Simulation summary

Within r2SCAN+rVV10, tetragonal Ba4AlSb4 (P4_2/nmc, tetragonal) is found to have an absorption cross section per unit volume of a small sphere in water from 400 to 700 nm of 11 μm²/μm³ and an absorption cross section per unit volume of a small sphere in water from 700 to 1350 nm of 4.4 μm²/μm³.
Within DFT-r2SCAN, tetragonal CuFeS2 (I-42d, tetragonal) is found to have a Cu root mean square displacement (1D RMSD) at 0 K of 0.052 Å, a Fe root mean square displacement (1D RMSD) at 0 K of 0.047 Å and a S root mean square displacement (1D RMSD) at 0 K of 0.051 Å.
Within DFT-HSE06, trigonal Ga4Se3S (P3m1, trigonal) is found to have a net magnetic moment μ of 0.0 μB/atom.
Within Boltzmann equation in PET-MAD, on a structure that the potential relaxed and DFT didn't, trigonal SrGe8 (P-3m1, trigonal) (temperature: 300) (remark: without scattering by electrons; metallic, and in good metals electrons carry most of the heat; the lattice part leaves out scattering by electrons, so may be too high) is found to have a κ_lat along the b axis at room temperature from the phonon Boltzmann equation with a machine-learned potential of 12.25 W/(m·K) and a phonon thermal conductivity along the c axis at room temperature from the BTE with an ML potential of 7.38 W/(m·K).
The P_Se defect in orthorhombic Cd3HgSe2Te2 (Cmm2, orthorhombic) (on 1 of 8 sublattice sites) was studied in DFT-r2SCAN, where its a-axis lattice constant equals 8.962 Å, its unit cell dimension b equals 8.910 Å, its lattice constant c equals 6.358 Å, its average distance from the dopant site to its 4 nearest neighbors equals 2.499 Å and its relative change in volume per atom equals -1.015 %.
rhombohedral Y3GaO6 (R3, rhombohedral) was studied in DFT-r2SCAN, where its me* equals 0.47 m0.
monoclinic KBPO4F (Cc, monoclinic) was studied in DFT-r2SCAN, where its constant-volume specific heat capacity at 298 K equals 0.750 J/g·K.
Within DFT-r2SCAN, tetragonal CaPd4Si2 (P4_2/mnm, tetragonal) is found to have a real part of the dielectric function at 633 nm of -10 and an Im(ε) at 633 nm of 17.